Computed values

lithium manganese palladium oxide Li₈Mn₂Pd₂O₁₁ [P1, no. 1] by r2SCAN+U => manganese 3d occupation number per atom 4.8, barycentre of the filled part of the Mn 3d band referenced to the valence band edge Ev -4.38 eV, palladium 4d occupation number per atom 8.2, barycentre of the filled part of the Pd 4d band referenced to the valence band edge Ev -3.56 eV, oxygen 2p occupation number per atom 5.1, barycentre of the filled part of the O 2p band referenced to the valence band edge Ev -3.33 eV
KNiP3O9 [R3] by r2SCAN+U => net spin moment 0.14 μB per atom
cesium vanadium chloride CsVCl₃ [P6₃/mmc, no. 194] by r2SCAN+U+rVV10 => mean atomic spin moment of vanadium including its induced spin density 3 μB
cesium lithium cadmium chloride CsLi₂Cd₂Cl₇ [I4/mmm, no. 139] by r2SCAN+rVV10 => volume 23.7 Å^3/atom
ordered Sc₀.₂₅In₀.₂₅Al₀.₅N [C2/m, no. 12] by GGA-PBEsol (remark: doubtful) => reciprocal of the direction-averaged inverse hole effective mass 0.528 m0
CuSn(BO₃)₂ [P1̄, no. 2] by r2SCAN+U => formation energy relative to the convex hull 42 meV per atom, calculated density 5.16 g/cc, formation energy per atom including spin-orbit coupling -2.073 eV per atom
strontium lanthanum osmium bromide SrLa₆OsBr₁₂ [R3̄, no. 148] by r2SCAN+rVV10 => formation energy relative to the convex hull 18 meV per atom, cohesive energy per atom 4.65 eV per atom, calculated density 4.67 g/cc, formation energy per atom including spin-orbit coupling -1.958 eV per atom
Ba2Pd3In6 [P-62m] by r²SCAN (remark: metallic, and in good metals electrons carry most of the heat) => Pugh's ratio B/G 2.98, P-wave velocity VP 3.30 km s⁻¹, transverse speed of sound 1.59 km s⁻¹, average sound velocity 1.79 km s⁻¹, θD 179 K, minimum lattice thermal conductivity 0.41 W/(m·K)
TiNiRhAu intermetallic [Pmmm, no. 47] by r²SCAN => G-modulus 103 GPa, Young modulus 266 GPa, Poisson coefficient 0.29, calculated density 12.1 g/cc, inverse volume compressibility 213 GPa, universal anisotropy index A^U 0.42
LaOCl(001) (P4/nmm) on top of MgO(100) (Fm3̄m) by r2SCAN+rVV10 with HSE06 band edges => hole barrier from the film into the substrate -1.93 eV, electron barrier from the substrate into the film -3.02 eV
magnesium gold fluoride MgAu₂F₈ [I4̄, no. 82] by r²SCAN => calculated band-gap energy 2.72 eV
Sr2AlNbO6 [Fm-3m], In substituting for Sr, 1 in 8 by HSE (remark: doubtful: it includes the strain energy of another functional's geometry) => substitution energy E_sub 6.07 eV
barium lanthanum sulfide BaLa₄S₅ [C2/m, no. 12] by r2SCAN+rVV10 => elastic modulus c44 35.1 GPa, elastic modulus c55 50.2 GPa, elastic modulus c66 72.0 GPa, elastic modulus c15 -11.0 GPa, elastic modulus c25 -22.6 GPa, elastic modulus c35 31.0 GPa
C₁₄H₁₇NO₆S [P1̄, no. 2] by r2SCAN+rVV10 shifted to the HSE06 gap => direct absorption edge (α = 1 μm⁻¹) 3.60 eV, calculated excess of the optical onset over the energy gap 0.14 eV, direct absorption edge (α = 10 μm⁻¹) 3.64 eV, direct optical absorption coefficient α at λ = 589 nm 0.00 per μm, theoretical maximum power conversion efficiency of a 0.5 μm thick solar cell from direct absorption 1.0 %
rubidium lead cerium oxide Rb₂PbCeO₄ [P2/m, no. 10] by r²SCAN => volume 18.9 Å^3/atom
Ca3V2O7 [I4/mmm], on the lattice of Sr3V2O7 by r²SCAN => near-Fermi-level density of states (DOS, window half-width ≈ 0.4 eV) 0.347 states/eV per atom, electron spin polarization in an energy window around EF 94.47 %, largest single-site spin moment (m_max) 1.015 μB